Computed values

With r2SCAN+U, we obtain for CuFeAu2O6 [C2/c] a calculated least direct gap of 0.28 eV and a calculated band gap with spin-orbit coupling of 0.18 eV. Calculations on TlGeRuO6 [P312] with HSE yield a calculated least direct gap of 2.14 eV. With HSE, we obtain for C₁₀H₉N₃O₂ [P1̄, triclinic] a calculated least direct gap of 2.71 eV and a calculated band gap with spin-orbit coupling of 2.69 eV. Calculations on GeNTe [C2/m, monoclinic] with HSE yield a calculated least direct gap of 0.83 eV, a calculated band gap with spin-orbit coupling of 0.70 eV and a calculated least direct gap with spin-orbit coupling of 0.77 eV. Calculations on BaLaSb2S6 [P21/c] with HSE yield a calculated least direct gap of 2.29 eV, a calculated band gap with spin-orbit coupling of 1.72 eV and a calculated least direct gap with spin-orbit coupling of 2.26 eV. Calculations on KMnCl4 [C2/c] with HSE yield a calculated least direct gap of 2.40 eV. With GW (G0W0@r2SCAN), we obtain for Y₂TiSnO₇ [Imma, orthorhombic] a calculated least direct gap of 5.31 eV, a quasiparticle weight at valence top of 0.77, a quasiparticle weight at conduction bottom of 0.74, a calculated band gap with spin-orbit coupling of 5.12 eV and a calculated least direct gap with spin-orbit coupling of 5.30 eV. With HSE, we obtain for YFeTeO₆ [P3̄1c, trigonal] a calculated least direct gap of 3.92 eV and a calculated band gap with spin-orbit coupling of 3.87 eV.